Simulation summary

compound; symmetry; theory; remark; result
HfTiCN; R3m; PBEsol; -; volume of the conventional unit cell (hexagonal axes, Z = 3) 128.9 Å³
HfTa₃Nb₄; P4/mmm; r²SCAN-L; -; "volume of the conventional unit cell 148.9 Å³; number of atoms in the cell 8; volume per atom 18.61 Å³"
divanadium pentoxide (V₂O₅); Pnma; r2SCAN; -; "volume of the conventional unit cell (Z = 4) 344.1 Å³; volume per atom 12.29 Å³"
La₂CuGaO₆; R3̄; r2SCAN; -; volume of the conventional unit cell (hexagonal axes, 30 atoms) 351.6 Å³
Co₂AlPb₂; P3̄m1; MACE-MPA-0 (machine-learned potential); doubtful: it relaxed to a cell whose proportions differ from the given one's by over 8%; volume of the conventional unit cell (5 atoms) 104.0 Å³
Ba₂Pd₄AuBi₃; P4̄m2; r2SCAN; -; "volume of the conventional unit cell 255.1 Å³; number of atoms in the cell 10"
MgZn2Hg2S3Se2; C2; r2SCAN; -; "volume of the conventional unit cell 955.0 Å³; number of atoms in the cell 40"
Sr₂VPtO₆; Fm3̄m; rSCAN; -; "volume of the conventional unit cell 483.4 Å³; number of atoms in the cell 40"
Rb2MgH4; I4/mmm; HSE06; -; volume of the conventional unit cell (14 atoms) 245.0 Å³
ScTi3N4; Pm-3m; r2SCAN; -; "volume of the conventional unit cell 79.12 Å³; number of atoms in the cell 8"
Cd₄S₃Te; R3m; HSE06; -; "volume of the conventional unit cell (hexagonal axes) 665.7 Å³; number of formula units Z 3"
Si₄GeSn₃; P2; GFN1-xTB (tight binding); -; "volume of the conventional unit cell 198.3 Å³; number of formula units Z 1"